First-principles data

LDA run on Os2MnB2 in P-3m1 finished: stabilisation energy of non-collinear magnetic order with respect to the lowest-energy collinear order = 15.8 meV per magnetic atom, energy gain of noncollinear order at fixed geometry = 15.8 meV per magnetic atom, energy gain of noncoplanar order over the lowest coplanar or collinear state = 0.0 meV per magnetic atom, E(trial's own order) − E(lowest order found, collinear or not) = 98.6 meV per magnetic atom, angle between the closest noncollinear magnetic moments = 120 °, net magnetic moment per magnetic atom with unconstrained spin directions = 0.00 μB
r²SCAN+rVV10 with HSE06 band edges run on AgAlTe2 (101) [I-42d]/SnO2 (110) [P42/mnm] finished: hole barrier from AgAlTe2 into SnO2 = 3.28 eV, electron barrier from SnO2 into AgAlTe2 = 2.39 eV